{"formula": "Be4TiZr", "sg": "No. 216", "xc": "r²SCAN", "total spin moment per formula unit [μB]": 2.42}
{"formula": "LaMn3Rh4O12", "sg": "Im-3", "xc": "HSE06", "total magnetic moment [μB/formula unit]": 0.00}
{"formula": "Sr6PS4", "sg": "No. 63", "xc": "r2SCAN+rVV10", "net moment [μB/formula unit]": 1.0}
{"formula": "In11PtCe3", "sg": "No. 123", "xc": "r²SCAN", "net magnetic moment [μB per formula unit]": 0.00}
{"formula": "Ti3C2O", "sg": "No. 194", "xc": "r²SCAN", "net magnetic moment [μB per formula unit]": 0.00}
{"formula": "TaSn2Tl2O5", "sg": "No. 14", "xc": "r²SCAN", "magnetic moment per formula unit [μB]": 0.00}
{"formula": "NiCo2B", "sg": "No. 82", "xc": "PBEsol", "magnetic moment [μB per formula unit]": 2.56}
{"formula": "Co4LaBaAs4", "sg": "No. 123", "xc": "r²SCAN", "remark": "the magnetic order is undecided", "net moment per formula unit [μB]": 0.00}
{"formula": "Fe2BaN2", "sg": "No. 72", "xc": "r²SCAN", "total magnetic moment per formula unit [μB]": 0.00}
{"formula": "Pb4(CO3)Br6·H2O", "sg": "No. 11", "xc": "r2SCAN+rVV10", "magnetic moment per formula unit [μB]": 0.00}
{"formula": "VW2ZrSi4", "sg": "No. 6", "xc": "PBEsol", "total spin moment per formula unit [μB]": 0.46}
{"formula": "Co8Fe", "sg": "No. 139", "xc": "r²SCAN", "net moment [μB/formula unit]": 17.44}
{"formula": "Co4MgScB4", "sg": "No. 123", "xc": "r²SCAN", "net magnetic moment [μB per formula unit]": 0.00}
{"formula": "Cu4GdYb", "sg": "No. 119", "xc": "TM", "remark": "4f moments left out; another spin order may be lower", "net moment [μB/formula unit]": 7.30}
{"formula": "TiZr2Pb3O9", "sg": "No. 156", "xc": "HSE06", "total spin moment [μB per formula unit]": 0.00}
{"formula": "MgB12H9", "sg": "No. 5", "xc": "r2SCANh", "total spin moment per formula unit [μB]": 0.00}
{"formula": "LiNi(SO4)F", "sg": "P-1", "xc": "r2SCAN+U", "net moment per formula unit [μB]": 0.00}
{"formula": "K2SiTeO6", "sg": "No. 146", "xc": "r²SCAN", "net moment per formula unit [μB]": 0.00}
{"formula": "Ni2ZnGeO5", "sg": "No. 166", "xc": "r2SCAN+U", "net moment per formula unit [μB]": 1.00}
{"formula": "Al3Hf2C4", "sg": "No. 156", "xc": "r²SCAN", "total magnetic moment [μB/formula unit]": 0.00}
{"formula": "BiSn5Se6", "sg": "Amm2", "xc": "rev-vdW-DF2", "total spin moment [μB/formula unit]": 0.00}
{"formula": "MnPS3", "sg": "C2/m", "xc": "rev-vdW-DF2", "remark": "not the ground state", "total spin moment [μB/formula unit]": 4.88}
{"formula": "Mn2Sr2OSe2F2", "sg": "No. 139", "xc": "r²SCAN", "magnetic moment [μB/formula unit]": 0.00}
{"formula": "VNbO4", "sg": "No. 26", "xc": "LDA", "remark": "another spin order may be lower", "magnetic moment [μB per formula unit]": 2.02}